Q: What does r²SCAN+rVV10 shifted to the HSE06 gap give for C12H17ClN4O (space group P-1, triclinic)?
A: The onset of direct absorption at 1 per μm is 4.06 eV, the calculated onset above band gap is 0.04 eV, the onset of direct absorption at 10 per μm is 4.07 eV, the direct absorption at 589 nm is 0.00 per μm and the efficiency of an ideal solar cell 0.5 μm thick by direct absorption is 0.0 %.

Q: What does r²SCAN+rVV10 shifted to the HSE06 gap give for H4 Na2 O6 Po1 (space group C2/c, monoclinic)?
A: The onset of direct absorption at 1 per μm is 3.48 eV, the calculated onset above band gap is 0.31 eV, the onset of direct absorption at 10 per μm is 4.02 eV, the direct absorption at 589 nm is 0.00 per μm and the efficiency of an ideal solar cell 0.5 μm thick by direct absorption is 1.8 %.

Q: What does r²SCAN+U shifted to the HSE06 gap give for rhombohedral FeF3 (space group R-3c)?
A: The onset of direct absorption at 1 per μm is 5.45 eV, the calculated onset above band gap is 0.00 eV, the onset of direct absorption at 10 per μm is 5.50 eV, the direct absorption at 589 nm is 0.00 per μm and the efficiency of an ideal solar cell 0.5 μm thick by direct absorption is 0.0 %.

Task: estimate the r²SCAN shifted to the HSE06 gap + SOC result for Ac3 Bi1 K4 O8 (space group R-3m, rhombohedral).
Answer: onset of direct absorption at 1 per μm 3.79 eV, calculated onset above band gap 0.00 eV, onset of direct absorption at 10 per μm 3.79 eV, direct absorption at 589 nm 0.00 per μm and efficiency of an ideal solar cell 0.5 μm thick by direct absorption 0.3 %

Q: What does r²SCAN+rVV10 shifted to the HSE06 gap give for CdCl2·H2O (space group Cmcm, orthorhombic)?
A: The onset of direct absorption at 1 per μm is 5.16 eV, the calculated onset above band gap is 0.65 eV, the onset of direct absorption at 10 per μm is 5.82 eV, the direct absorption at 589 nm is 0.00 per μm and the efficiency of an ideal solar cell 0.5 μm thick by direct absorption is 0.0 %.

Q: What does r²SCAN shifted to the HSE06 gap give for K3NaP2O6F2 (space group P-3m1)?
A: The onset of direct absorption at 1 per μm is 7.64 eV, the calculated onset above band gap is 1.13 eV, the onset of direct absorption at 10 per μm is 9.08 eV, the direct absorption at 589 nm is 0.00 per μm and the efficiency of an ideal solar cell 0.5 μm thick by direct absorption is 0.0 %.

Q: What does r²SCAN+rVV10 shifted to the HSE06 gap give for lead titanate (PbTiO3) (space group C2/m, monoclinic)?
A: The onset of direct absorption at 1 per μm is 3.83 eV, the calculated onset above band gap is 0.38 eV, the onset of direct absorption at 10 per μm is 4.34 eV, the direct absorption at 589 nm is 0.00 per μm and the efficiency of an ideal solar cell 0.5 μm thick by direct absorption is 0.2 %.

Task: estimate the r²SCAN shifted to the HSE06 gap result for Cu1 Ho2 O14 S2 Te2 (space group P-1, triclinic) (remark: 4f levels left out).
Answer: onset of direct absorption at 1 per μm 4.69 eV, calculated onset above band gap 0.35 eV, direct absorption at 589 nm 0.00 per μm and efficiency of an ideal solar cell 0.5 μm thick by direct absorption 0.0 %

Task: estimate the r²SCAN shifted to the HSE06 gap result for LaCmV2O8 (space group I-4m2, tetragonal).
Answer: onset of direct absorption at 1 per μm 4.59 eV, calculated onset above band gap 0.36 eV, onset of direct absorption at 10 per μm 5.13 eV, direct absorption at 589 nm 0.00 per μm and efficiency of an ideal solar cell 0.5 μm thick by direct absorption 0.0 %

Task: estimate the r²SCAN+U shifted to the HSE06 gap result for Fe1 Na1 O8 Se2 (space group C2/m, monoclinic).
Answer: onset of direct absorption at 1 per μm 3.89 eV, calculated onset above band gap 0.26 eV, onset of direct absorption at 10 per μm 4.22 eV, direct absorption at 589 nm 0.00 per μm and efficiency of an ideal solar cell 0.5 μm thick by direct absorption 0.2 %

Q: What does r²SCAN+U+rVV10 shifted to the HSE06 gap give for Br6 Mn2 Pb1 (space group C2/m, monoclinic)?
A: The onset of direct absorption at 1 per μm is 4.25 eV, the calculated onset above band gap is 0.53 eV, the onset of direct absorption at 10 per μm is 4.60 eV, the direct absorption at 589 nm is 0.00 per μm and the efficiency of an ideal solar cell 0.5 μm thick by direct absorption is 0.0 %.

Q: What does r²SCAN+U shifted to the HSE06 gap give for F6 Mo1 Pu1 (space group C2/m, monoclinic)?
A: The onset of direct absorption at 1 per μm is 3.70 eV, the calculated onset above band gap is 0.44 eV, the onset of direct absorption at 10 per μm is 5.34 eV, the direct absorption at 589 nm is 0.00 per μm and the efficiency of an ideal solar cell 0.5 μm thick by direct absorption is 0.6 %.

Task: estimate the r²SCAN+U+rVV10 shifted to the HSE06 gap result for Br8 Cs3 Mn2 Rb1 (space group P-3m1, trigonal).
Answer: onset of direct absorption at 1 per μm 4.86 eV, calculated onset above band gap 0.07 eV, onset of direct absorption at 10 per μm 5.95 eV, direct absorption at 589 nm 0.00 per μm and efficiency of an ideal solar cell 0.5 μm thick by direct absorption 0.0 %

Q: What does r²SCAN shifted to the HSE06 gap give for K2LiIrH6 (space group P-3m1)?
A: The onset of direct absorption at 1 per μm is 4.94 eV, the calculated onset above band gap is 0.30 eV, the onset of direct absorption at 10 per μm is 5.98 eV, the direct absorption at 589 nm is 0.00 per μm and the efficiency of an ideal solar cell 0.5 μm thick by direct absorption is 0.0 %.

Task: estimate the r²SCAN shifted to the HSE06 gap result for Cl1 Nd1 O3 Se1 (space group Pnma, orthorhombic) (remark: 4f levels left out).
Answer: onset of direct absorption at 1 per μm 5.77 eV, calculated onset above band gap 0.10 eV, onset of direct absorption at 10 per μm 6.05 eV, direct absorption at 589 nm 0.00 per μm and efficiency of an ideal solar cell 0.5 μm thick by direct absorption 0.0 %

Task: estimate the r²SCAN+rVV10 shifted to the HSE06 gap result for Cs2 Gd1 La1 S4 (space group P-3m1, trigonal).
Answer: onset of direct absorption at 1 per μm 3.51 eV, calculated onset above band gap 0.32 eV, onset of direct absorption at 10 per μm 3.71 eV, direct absorption at 589 nm 0.00 per μm and efficiency of an ideal solar cell 0.5 μm thick by direct absorption 1.3 %

Q: What does r²SCAN+U shifted to the HSE06 gap give for BaCd2CoF8 (space group P2/m)?
A: The onset of direct absorption at 1 per μm is 5.39 eV, the calculated onset above band gap is 1.79 eV, the onset of direct absorption at 10 per μm is 6.56 eV, the direct absorption at 589 nm is 0.00 per μm and the efficiency of an ideal solar cell 0.5 μm thick by direct absorption is 0.0 %.

Task: estimate the r²SCAN+U shifted to the HSE06 gap result for Ca1 F6 Tl1 V1 (space group Imma, orthorhombic).
Answer: onset of direct absorption at 1 per μm 5.82 eV, calculated onset above band gap 2.21 eV, onset of direct absorption at 10 per μm 5.92 eV, direct absorption at 589 nm 0.00 per μm and efficiency of an ideal solar cell 0.5 μm thick by direct absorption 0.1 %

Q: What does r²SCAN+U+rVV10 shifted to the HSE06 gap give for Ca1 Cs2 Fe1 I6 (space group C2/m, monoclinic)?
A: The onset of direct absorption at 1 per μm is 3.51 eV, the calculated onset above band gap is 0.23 eV, the onset of direct absorption at 10 per μm is 5.10 eV, the direct absorption at 589 nm is 0.00 per μm and the efficiency of an ideal solar cell 0.5 μm thick by direct absorption is 1.4 %.

Task: estimate the r²SCAN+U+rVV10 shifted to the HSE06 gap result for Br4 Ga2 I4 Mn1 (space group C2/m, monoclinic).
Answer: onset of direct absorption at 1 per μm 3.49 eV, calculated onset above band gap 0.10 eV, onset of direct absorption at 10 per μm 4.15 eV, direct absorption at 589 nm 0.00 per μm and efficiency of an ideal solar cell 0.5 μm thick by direct absorption 1.3 %

Task: estimate the r²SCAN+rVV10 shifted to the HSE06 gap result for Cl4 Cs2 O1 Se1 (space group Cmcm, orthorhombic).
Answer: onset of direct absorption at 1 per μm 4.19 eV, calculated onset above band gap 0.18 eV, onset of direct absorption at 10 per μm 4.23 eV, direct absorption at 589 nm 0.00 per μm and efficiency of an ideal solar cell 0.5 μm thick by direct absorption 0.0 %

Task: estimate the r²SCAN shifted to the HSE06 gap result for NaSbP2S6 (space group P21/c).
Answer: onset of direct absorption at 1 per μm 2.91 eV, calculated onset above band gap 0.11 eV, onset of direct absorption at 10 per μm 3.18 eV, direct absorption at 589 nm 0.00 per μm and efficiency of an ideal solar cell 0.5 μm thick by direct absorption 5.3 %

Task: estimate the r²SCAN+rVV10 shifted to the HSE06 gap result for O6 S1 Sb2 (space group P21212, orthorhombic).
Answer: onset of direct absorption at 1 per μm 5.35 eV, calculated onset above band gap 0.14 eV, onset of direct absorption at 10 per μm 5.40 eV, direct absorption at 589 nm 0.00 per μm and efficiency of an ideal solar cell 0.5 μm thick by direct absorption 0.0 %

Task: estimate the r²SCAN+U shifted to the HSE06 gap result for CeGa3(BO3)4 (space group R32).
Answer: onset of direct absorption at 1 per μm 6.04 eV, calculated onset above band gap 1.46 eV, onset of direct absorption at 10 per μm 8.39 eV, direct absorption at 589 nm 0.00 per μm and efficiency of an ideal solar cell 0.5 μm thick by direct absorption 0.0 %